Simulation summary

crystal & symmetry & system & method & remark & surface energy [J/m²] \\
\hline
orthorhombic Ge$_{2}$La$_{3}$Ni$_{2}$ & Immm, #71 & (100) surface, film thickness 10.6 Å & BEEF-vdW & doubtful: it includes the strain energy of another functional's geometry & 1.1 \\
powellite (CaMoO$_{4}$) & - & (114) surface & DFT (r2SCAN) & - & 0.7 \\